Simulation summary

Formula	Space group	Case	Theory	E_B referred to the Fermi level [eV]	Core-electron binding energy shift (ΔCEBE) [eV]	Initial-state contribution to the core-level shift [eV]	Final-state part of the XPS binding energy shift [eV]
Ni3B	Pnma	Ni 2p photoelectron line, reference: NiAl, in space group 221	DFT-r2SCAN	852.39	-0.41	-0.14	-0.27
D88 Zr5Si3	-	Zr 3d photoelectron line, reference: zirconium, in space group 194	DFT-r2SCAN	178.75	-0.05	-0.17	0.11
211 MAX phase Nb2AlC	-	Al 2p photoelectron line, reference: aluminium, in space group 225	DFT-r2SCAN	72.23	-0.47	-0.73	0.26
Hg3CdTe4	P-43m	Hg 4f photoelectron line, reference: mercury, in space group 166	DFT-r2SCAN	99.75	-0.15	-0.38	0.23